DFT results

lanthanum indate (LaInO3) (space group P6_3cm), 300 K by r2SCAN => frequency below which heat is carried in 100 nm grains (50%) 70 cm-1, frequency below which heat is carried in 100 nm grains (90%) 144 cm-1
amorphous germanium-selenium-sulfur (23 at.% Ge, 53 at.% Se and 24 at.% S) by r²SCAN+rVV10 (remark: a learned potential made the glass) => harmonic heat capacity (500 K) 0.365 J/(g K), harmonic heat capacity (600 K) 0.369 J/(g K)